Simulation summary

| Formula | Space group | Functional | Result |
|---|---|---|---|
| orthorhombic Cs1 Li1 Pa1 Se3 | #63 | r²SCAN+rVV10 | mean Bader atomic volume of cesium 38.0 Å3; mean Bader atomic volume of lithium 3.6 Å3; mean Bader atomic volume of protactinium 21.6 Å3; mean Bader atomic volume of selenium 39.5 Å3 |
| tetragonal Cu1 S2 Zn1 | #115 | r2SCAN | mean Bader atomic volume of copper 13.0 Å3; mean Bader atomic volume of zinc 12.8 Å3; mean Bader atomic volume of sulfur 23.9 Å3 |
| triclinic As2 Ni8 Sn1 | #2 | r2SCAN | mean Bader atomic volume of nickel 11.2 Å3; mean Bader atomic volume of tin 15.9 Å3; mean Bader atomic volume of arsenic 14.0 Å3 |
| orthorhombic Ca2 Sn1 Zn2 | #65 | r2SCAN | mean Bader atomic volume of calcium 14.8 Å3; mean Bader atomic volume of zinc 24.1 Å3; mean Bader atomic volume of tin 40.2 Å3 |
| orthorhombic Sc6 Si1 Te2 | #62 | r2SCAN | mean Bader atomic volume of scandium 16.5 Å3; mean Bader atomic volume of silicon 33.4 Å3; mean Bader atomic volume of tellurium 36.7 Å3 |
| cubic Ir1 Ru1 Sc1 Ti1 | #216 | r2SCAN | mean Bader atomic volume of scandium 9.1 Å3; mean Bader atomic volume of titanium 9.4 Å3; mean Bader atomic volume of ruthenium 19.8 Å3; mean Bader atomic volume of iridium 23.4 Å3 |
| monoclinic Er1 F1 Mo1 O4 | #14 | r2SCAN | mean Bader atomic volume of erbium 12.1 Å3; mean Bader atomic volume of molybdenum 10.2 Å3; mean Bader atomic volume of oxygen 14.8 Å3; mean Bader atomic volume of fluorine 13.6 Å3 |
| orthorhombic Ir2 Ni1 Sr2 | #71 | r2SCAN | mean Bader atomic volume of strontium 18.7 Å3; mean Bader atomic volume of nickel 18.8 Å3; mean Bader atomic volume of iridium 26.4 Å3 |
| CuNbO3 | C2/m | r2SCAN | mean Bader atomic volume of copper 16.1 Å3; mean Bader atomic volume of niobium 9.3 Å3; mean Bader atomic volume of oxygen 14.5 Å3 |
| tetragonal Cl4 Ge1 Tl2 | #139 | r²SCAN+rVV10 | mean Bader atomic volume of thallium 33.2 Å3; mean Bader atomic volume of germanium 14.8 Å3; mean Bader atomic volume of chlorine 30.7 Å3 |
| monoclinic Br5 Cu1 Tl1 | #15 | r²SCAN+U+rVV10 | mean Bader atomic volume of thallium 22.0 Å3; mean Bader atomic volume of copper 12.3 Å3; mean Bader atomic volume of bromine 36.7 Å3 |
| monoclinic Ag6 Al1 Ga5 | #12 | r2SCAN | mean Bader atomic volume of silver 18.2 Å3; mean Bader atomic volume of gallium 16.4 Å3; mean Bader atomic volume of aluminum 12.2 Å3 |